1. Ba21P4S14 [C2/m]: r²SCAN+rVV10 exfoliation energy 27.4 meV Å⁻², exfoliation energy without dispersion correction 21.5 meV Å⁻²
2. vanadium pentoxide (V₂O₅) [P2₁/m, no. 11]: r²SCAN+rVV10 exfoliation energy 24.3 meV Å⁻², exfoliation energy per atom 38 meV atom⁻¹, monolayer ionization energy 9.17 eV, χ (monolayer) 7.24 eV
3. AuAlS₂ [Ibam, no. 72]: r²SCAN+rVV10 exfoliation energy 21.9 meV Å⁻², exfoliation energy per atom 104 meV atom⁻¹, monolayer ionization energy 5.33 eV